When RbAuTe2 (P4/mbm, tetragonal) is calculated with r2SCAN+rVV10, the bulk modulus is 22 GPa.

When Ra2CeOsO6 (Fm-3m, cubic) is calculated with r2SCAN+U, the density is 9.35 g/cm³ and the energy above competing phases is -51 meV/atom.

When hydrogen at an interstitial site in β-selenium(IV) oxide is calculated with r2SCAN+rVV10 with HSE06 band edges (remark: The perfect crystal gains by a distortion that a defect or a carrier set off in another calculation, so it is probably unstable at 0 K, and these numbers are for the undistorted form), the unpaired electrons (charge +1) is 0.00, the unpaired electrons (charge 0) is 1 and the unpaired electrons (charge -1) is 0.00.

When Nb2Mn12P7 (P-6) is calculated with r²SCAN, the formation energy is -0.6 eV/atom.

When HfZnIn2 (P4/mmm, tetragonal) is calculated with r²SCAN, the shear modulus is 53.4 GPa, the Young's modulus is 135 GPa, the Poisson ratio is 0.27, the density is 9.98 g/cm³, the hydrostatic bulk modulus is 96.1 GPa and the universal anisotropy index is 0.01.

When NbOIBr (P1, triclinic) is calculated with HSE06+D3(BJ), the formation energy is -1.7 eV/atom.

When Zn4B6O13 (I-43m) (temperature: 300) is calculated with r²SCAN, the share of the heat-carrying phonons' scattering that is by four-phonon collisions at 300 K by the Boltzmann equation in r2SCAN is 4.6 %.

When SrAu2GeSe4 (I222, orthorhombic) is calculated with HSE, the electronic permittivity is 6.98, the refractive index is 2.64, the birefringence is 0.392, the reflectance below the gap is 0.203 and the electronic polarisability is 33.6 Å³ per formula unit.

When Ti4InCN2 (P-6m2, hexagonal) (on the lattice of Ti4AlCN2) is calculated with GGA-PBEsol, the density of states within about 0.2 eV of the Fermi level is 0.431 states/eV per atom.

When CoNiPt2 (Pmmm) (2 + 2 superlattice) is calculated with GGA-PBEsol, the volume is 13 Å³/atom.

We ran r²SCAN on TiFeRuSn (F-43m, cubic) (remark: may be too low, without LO-TO splitting) and found that its highest phonon frequency is 301 cm-1.

When C12H12Br2CdN4O6 (Fdd2, orthorhombic) is calculated with r2SCAN+rVV10, the volume is 12 Å³/atom.

We ran r2SCAN+D3(BJ)-ATM on Sr3IrO6 (P21/c, monoclinic) (remark: not the ground state) and found that its largest spin moment on one atom is 1.391 μB.

When TiMnPd14 (P4/mmm) is calculated with r²SCAN, the formation energy is -0.3 eV/atom.

When AuCu3-type uranium trialuminide is calculated with r²SCAN, the bulk modulus is 88 GPa.

When TaWTe4 (Cm, monoclinic) is calculated with r2SCAN+rVV10, the nearest neighbours (W–Te) is 2.73 Å and the nearest neighbours (Ta–Te) is 2.75 Å.